Computed values

## AlIn3N4 [Cm]
r2SCAN+rVV10 results
unit cell volume: 225.1 Å³
number of formula units Z: 2

## Zn2Cd4S3Se3 [P3m1]
DFT (r2SCAN) results
unit-cell volume (Z = 1): 301.7 Å³

## rhombohedral elemental bismuth [R-3m]
CHGNet 0.3.0 (machine-learned potential) results
remark: doubtful: it relaxed to a cell whose proportions differ from the given one's by over 8%
unit cell volume (hexagonal axes): 211.6 Å³
number of atoms in the cell: 6
volume per atom: 35.27 Å³

## Mg4HgTe5 [R-3m]
MACE-MPA-0 (machine-learned potential) results
unit cell volume (hexagonal axes, 30 atoms): 824.0 Å³

## Mg4CsPAs2 [P4/mmm]
MACE-MPA-0 (machine-learned potential) results
unit cell volume: 215.2 Å³
number of atoms in the cell: 8

## chalcopyrite CuGaS2 [I-42d]
HSEsol results
volume of the conventional unit cell (16 atoms): 293.0 Å³
volume per atom: 18.31 Å³

## MgHf [P4/nmm]
r2SCAN+SOC results
unit cell volume: 89.80 Å³
number of formula units Z: 2

## TiAlLaSrO6 [R3]
DFT (r2SCAN) results
unit-cell volume (hexagonal axes): 341.1 Å³
number of formula units Z: 3

## SiGe5N8 [Pm]
PET-OMat-S (machine-learned potential) results
unit-cell volume: 172.7 Å³
number of formula units Z: 1

## MnNaCsTe2 [I-4m2]
PET-OMat-S (machine-learned potential) results
unit cell volume (10 atoms): 365.2 Å³

## MoNi3 [Pmmn]
PW91 results
volume of the unit cell: 95.25 Å³
number of formula units Z: 2

## Au2CuSb2Sn [R3m]
DFT (r2SCAN) results
remark: doubtful: it relaxed to a cell whose proportions differ from the given one's by over 8%
unit cell volume (hexagonal axes, 18 atoms): 438.2 Å³